First-principles data

## GeClBr [Pnma], on the lattice of GeClI
r2SCAN+rVV10 results
lowest zone-center optical phonon frequency (negative if imaginary): 21.60 cm-1

## Sn2O3 [C2/m], -1% biaxial strain in the (001) plane
rVV10 results
lowest zone-center optical phonon frequency (negative if imaginary): 63.81 cm-1

## Ti8Ru3Pd [#123]
PET-OMat-S (machine-learned potential) results
lowest zone-center optical phonon frequency (negative if imaginary): 52.55 cm-1

## PbSi3Ge4 [#160], (0001) in-plane biaxial strain of -2.25%
r2SCAN results
lowest zone-center optical phonon frequency (negative if imaginary): 32.68 cm-1

## Al2Se2Te [I41md], -4.5% uniaxial strain along [100], other dimensions held
PBEsol results
lowest zone-center optical phonon frequency (negative if imaginary): 48.30 cm-1
one-third of the trace of the high-frequency dielectric tensor: 6.635
zero-frequency electronic refractive index (directional average): 2.576

## sphalerite (ZnS), (110) in-plane biaxial strain of -0.8%
r2SCAN results
lowest zone-center optical phonon frequency (negative if imaginary): 276.9 cm-1
direction-averaged lattice contribution to the thermal conductivity at room temperature: 39.59 W/m·K
κl,avg (300 K, no isotope scattering): 45.26 W/m·K
measured: ZnS (cubic, F-43m): thermal conductivity 27 W/(m K) (single crystal, undoped)

## MnCo2Ge [Fm-3m], -3% biaxial strain in the (001) plane
PBEsol results
lowest zone-center optical phonon frequency (negative if imaginary): 219.6 cm-1

## YScPt4Al2 [P-6m2]
PET-OMat-S (machine-learned potential) results
lowest zone-center optical phonon frequency (negative if imaginary): 60.10 cm-1